Computed values

| Compound | Functional | Remark | Result |
|---|---|---|---|
| hafnium zirconium oxide glass (Hf0.89Zr0.11O2) | r2SCAN+rVV10 | a learned potential made the glass; this method failed its lab check; its conductivities tend to be low | Allen-Feldman thermal conductivity (100 K) 0.423 W/(m K); Allen-Feldman thermal conductivity (150 K) 0.588 W/(m K); Allen-Feldman thermal conductivity (200 K) 0.714 W/(m K); Allen-Feldman thermal conductivity (250 K) 0.806 W/(m K); Allen-Feldman thermal conductivity (400 K) 0.957 W/(m K); Allen-Feldman thermal conductivity (500 K) 1.00 W/(m K) |
| Fm-3m TbN(100) on I4/mmm Ba2ZrO4(001) | r2SCAN+rVV10 with HSE06 band edges | 4f levels left out | valence offset (film less substrate) 3.26 eV; conduction offset (film less substrate) -0.62 eV |